DFT results

We ran PBEsol on TaTi3Si4 (space group Pmmm) and found that its unit cell volume is 116.1 Å³, its number of atoms in the cell is 8 and its volume per atom is 14.52 Å³.